First-principles data

According to r2SCAN meta-GGA, Cs4Li3AgTi2Te8 (space group C2) (+2% biaxial strain in the (001) plane) has a CBM effective mass of 2.01 m₀.
At the r2SCAN meta-GGA level, BaSb3 (space group P21/c) shows a CBM effective mass of 0.39 m₀.
According to WC, AgAlTe2 (space group P-4m2) has a CBM effective mass of 0.09 m₀.
According to r²SCAN+rVV10, PrNdO2Br2 (space group P4mm) has a CBM effective mass of 0.50 m₀.
At the r²SCAN+rVV10 level, MnS2 (space group Pmn21) shows a CBM effective mass of 1.30 m₀.
At the SCAN level, Mg2ZrPbO6 (space group R3) (+3% biaxial strain in the (0001) plane, other dimensions held) shows a CBM effective mass of 0.55 m₀.
At the r²SCAN+U level, PbMgNiO4 (space group Imma) shows a CBM effective mass of 0.33 m₀.
According to r²SCAN+rVV10, HgGa2Se2S2 (space group C2) has a CBM effective mass of 0.19 m₀.